Simulation summary

r²SCAN gives Hf$_4$C$_2$Se (R$\bar{3}$m) a resistivity times mean free path along worst axis of 157 ×10⁻¹⁶ Ω m² and a spin polarisation of current of 28 %. vdW-DF3-opt1 predicts that V2Se (P4/nmm) has a density of states within about 0.4 eV of the Fermi level of 0.800 states/eV per atom. r2SCAN+rVV10 predicts that Cu(HSeO$_3$)$_2$ (P2$_1$/c) has a net moment of 0.0 μB/atom. HSE06 predicts that TmH3 (P-3c1) has a undoped conductivity over relaxation time (300 K) of 0.089 ×10¹⁸ per Ω m s, a undoped conductivity over relaxation time (600 K) of 0.71 ×10¹⁸ per Ω m s and a undoped conductivity over relaxation time (900 K) of 1.8 ×10¹⁸ per Ω m s. HSE06 gives A-site-ordered perovskite YCu$_3$Fe$_4$O$_{12}$ a computed band gap of 2.1 eV. r²SCAN gives Rb$_4$SSe (P4/mmm) an energy of formation of -1.2 eV/atom. r2SCAN+rVV10 predicts that the potassium cadmium scandium chloride KCdScCl$_6$ (P$\bar{3}$1c) has a field gradient Vzz (Sc) of -0.188 ×10²¹ V/m², a field gradient's asymmetry (Sc) of 0.00, a quadrupole coupling size (Sc) of 0.999 MHz, a highest NQR line (Sc) of 0.214 MHz, a field gradient Vzz (Cl) of -6.09 ×10²¹ V/m² and a field gradient's asymmetry (Cl) of 0.48. LAK predicts that SnGeO$_4$ (Cm) has a mean electron mass of 0.24 m_e. r2SCAN with HSE06 band edges gives the point defect O$_{\mathrm{Cl}}$ in Tm$_4$O$_4$(BO$_3$)Cl (P2$_1$/c) an emission width at 300 K (electron capture at charge 0) of 0.79 eV. r2SCAN+rVV10 gives the potassium zirconium telluride KZr$_2$Te$_6$ (Immm) a net moment of 0.0 μB/atom. r²SCAN predicts that TbTiGe (P4/nmm) has a unscreened plasma energy of free electrons of 2.79 eV, a least unscreened plasma energy over polarisations of 1.78 eV, a lowest plasmon of 15.60 eV, a sunlight absorbed by an opaque piece of 53 %, a daylight through a 10 nm film of 26 % and a width of hyperbolic range of 0.00 eV. r2SCAN+rVV10 gives the barium palladium zirconium telluride BaPdZrTe$_3$ (P2$_1$/m) a field gradient Vzz (Ba) of -4.00 ×10²¹ V/m², a field gradient's asymmetry (Ba) of 0.93, a quadrupole coupling size (Ba) of 22.8 MHz, a highest NQR line (Ba) of 12.9 MHz, a field gradient Vzz (Pd) of 2.04 ×10²¹ V/m² and a field gradient's asymmetry (Pd) of 0.46.